[DFT-HSE06] TaNbTi (Imma): volume of the conventional unit cell = 212.1 Å³, number of atoms in the cell = 12
[DFT-PBEsol] SrCaZn (#129): volume of the unit cell (Z = 2) = 199.4 Å³
[PET-OMAD-S (machine-learned potential)] Be₂SnGeSb₂As₂ (#5): unit cell volume = 375.2 Å³, number of formula units Z = 2, volume per atom = 23.45 Å³
[DFT-r2SCAN] Ca2Rh3Ga5 (Ibam): unit cell volume (40 atoms) = 718.8 Å³